Simulation summary

Compound & Space group & Method & Remark & Result \\
\hline
RbVBr$_3$ & P6$_3$/mmc & WC & not the ground state & total spin moment per formula unit 3.0 μB \\
stannite Cu$_2$MnSnS$_4$ & - & HSE06 hybrid DFT & other calculations of this phase find no net moment & net magnetic moment 5.00 μB/formula unit \\